| Formula | Symmetry | Method | Remark | Result |
|---|---|---|---|---|
| BaSrLa2Co4O10 | I4/mmm, No. 139 | r²SCAN | doubtful: the cells may be in different spin or electronic states, so their differences needn't come from the stated change | unit cell volume 471.0 Å³; number of atoms in the cell 36 |
| VOF3 | P21/c | rVV10 | - | conventional cell volume 267.4 Å³; number of formula units Z 4 |
| HoMnAl4 | Cmcm, No. 63 | GGA-PBE | - | conventional cell volume 427.7 Å³; number of atoms in the cell 24 |
| Cr3FeO6 | R3, No. 146 | GGA-PBE | - | unit cell volume (hexagonal axes) 295.8 Å³; number of formula units Z 3 |
| Ba2BiOsO6 | R-3, No. 148 | r²SCAN | - | cell volume V (hexagonal axes, 30 atoms) 461.7 Å³ |
| CaZnO2 | R3m, No. 160 | SevenNet-l3i5 (machine-learned potential) | - | volume of the unit cell (hexagonal axes) 181.6 Å³; number of atoms in the cell 12 |
| TaMo3As4 | Pmm2, No. 25 | SevenNet-l3i5 (machine-learned potential) | - | volume of the conventional unit cell (8 atoms) 133.7 Å³ |
| AlInGa2S6 | R3 | PET-OMat-S (machine-learned potential) | - | volume of the unit cell (hexagonal axes) 584.0 Å³; number of formula units Z 3 |